Simulation summary

Formula; Space group; Method; Remark; Result
ordered GeS0.5Te0.5; Cm, monoclinic; PBE; -; unit cell volume (8 atoms) 196.5 Å³
Ge3P4; Fd-3m; rev-vdW-DF2; -; unit cell volume (Z = 8) 1113 Å³
BaCa3Te4; P4/mmm; SevenNet-l3i5+D3(BJ) (machine-learned potential); -; unit cell volume (8 atoms) 276.9 Å³
silver monobromide; Fm-3m, cubic; PBE; -; unit cell volume (8 atoms) 202.5 Å³
Bi1 Mg2 O6 Sb1; R-3, rhombohedral; r2SCAN; -; unit cell volume (hexagonal axes, Z = 3) 378.2 Å³
Pt1 Se2 Te2 Ti1; Pm, monoclinic; rev-vdW-DF2; -; unit cell volume (Z = 1) 143.3 Å³
Ta1 Ti2 W1; F-43m, cubic; SevenNet-l3i5 (machine-learned potential); -; unit cell volume (16 atoms) 272.2 Å³
Au1 La1 Pb1; P6_3mc, hexagonal; r2SCAN; -; unit cell volume (6 atoms) 164.0 Å³
BiSeI; P4/nmm; vdW-DF3-opt2; -; unit cell volume (6 atoms) 189.5 Å³
Cu2 La1 O4; I4_1/a, tetragonal; HSE06; -; "unit cell volume 336.9 Å³; number of formula units Z 4"
Al2 Fe3 Pt1; P-3m1, trigonal; PBE; -; "unit cell volume 77.16 Å³; number of atoms in the cell 6"
Ca1 Cu1 Fe1 Na1 O4; Pmmm, orthorhombic; r2SCAN+U; -; "unit cell volume 92.24 Å³; number of formula units Z 1"
Ca14 H4 O39 Ti13; Pm, monoclinic; r2SCAN+U; -; "unit cell volume 785.4 Å³; number of formula units Z 1; volume per atom 11.22 Å³"
Au4 In4 K1; I4/m, tetragonal; r2SCAN; -; "unit cell volume 470.9 Å³; number of formula units Z 2; volume per atom 26.16 Å³"
Cr1 I6 Li1 Rb2; P-3m1, trigonal; MACE-MPA-0 (machine-learned potential); -; "unit cell volume 403.4 Å³; number of atoms in the cell 10; volume per atom 40.34 Å³"
Ba2 Ir1 O6 Sr1; Fm-3m, cubic; r2SCAN; -; "unit cell volume 628.8 Å³; number of atoms in the cell 40; volume per atom 15.72 Å³"
alpha-cuprous thiocyanate; -; PBE0; -; "unit cell volume (Z = 8) 543.0 Å³; volume per atom 16.97 Å³"
zinc monoxide; P4/nmm, tetragonal; PBEsol+D3(BJ); -; unit cell volume (4 atoms) 48.95 Å³
I2 K4 Se2 Sr1; P4/mmm, tetragonal; PET-OMat-S (machine-learned potential); -; unit cell volume (Z = 1) 430.9 Å³
Ag1 Hf1 Pd1 Pt1; I-4m2, tetragonal; AM05; -; "unit cell volume 128.3 Å³; number of atoms in the cell 8"
niobium(V) fluoride; C2/m, monoclinic; HSE06; it relaxed far from the starting structure; "unit cell volume 915.8 Å³; number of atoms in the cell 48"
Al1 B2 Ga1 N4; Cm, monoclinic; PBEsol; -; unit cell volume (16 atoms) 132.2 Å³
Na2 Se3 Sn1; C2/m, monoclinic; r2SCAN+rVV10; -; "unit cell volume 577.4 Å³; number of atoms in the cell 24"
Se6 Ta1 Zr2; P-3m1, trigonal; rVV10; -; unit cell volume (Z = 1) 223.9 Å³